First-principles data

Calculations on rhombohedral C3H12GaN in R3m with BEEF-vdW yield a volume of the conventional unit cell (hexagonal axes) of 535.3 Å³ and a number of atoms in the cell of 51. Calculations on AgCrZrS4 in Imma with r2SCAN meta-GGA yield a cell volume of 575.7 Å³ and a number of atoms in the cell of 28. With r2SCAN+rVV10, we obtain for tetragonal CsSn2BrCl4 in I4/mcm a unit-cell volume of 1011 Å³ and a number of formula units Z of 4. With PET-MAD-S 1.6 (machine-learned potential), we obtain for monoclinic YCuS2 in Cm a unit cell volume (Z = 2) of 162.6 Å³.